First-principles data

Ba3Ru2O7 (I4/mmm)
functional: r2SCAN
calculated density: 6.99 g/cc
energy relative to the most stable decomposition products: 10 meV/atom
E$_{coh}$ per atom: 5.41 eV atom⁻¹
N(E$_{F}$): 0.17 per eV per atom

Al2TeS (P4/mmm)
functional: r2SCAN
volume per atom: 21.5 Å³/atom

(100)-oriented MoOF$_{4}$ surface (P4/n, #85)
functional: r2SCAN
surface energy γ: 0.06 J/m²

Ca$_{3}$SrGe$_{2}$O$_{8}$ (Pm, #6)
functional: PBEsol
volume per atom: 12.1 Å³/atom

Ge$_{0.743}$Sr$_{0.257}$Te (Fm-3m, #225), random solid solution
functional: r2SCAN+rVV10
mean first-shell distance R for Ge–Te pairs: 3.10 angstrom
mean first-shell distance R for Sr–Te pairs: 3.26 angstrom

SbP5O14 (Pnma), F on O's site, site 4c at 0.47 0.25 0.17
functional: r2SCAN with HSE06 band edges
remark: further charges may be stable
(+/-) defect level above the top of the valence band: 3.79 eV
(+/-) defect level below the bottom of the conduction band: 2.54 eV

TaBiBa$_{2}$O$_{6}$ (C2/m, #12), light: sun, lifetime: 1, gap: G0W0, bands: semilocal
functional: AMSET (on r2SCAN's bands)
electron mobility in the cell: 63.7 cm²/(V s)
hole drift mobility in the PV cell: 79.0 cm²/(V s)

tolbachite (CuCl2) (C2/m)
functional: HSE06+D3
remark: in its own antiferromagnetic order
total magnetic moment per atom: 0.00 μB per atom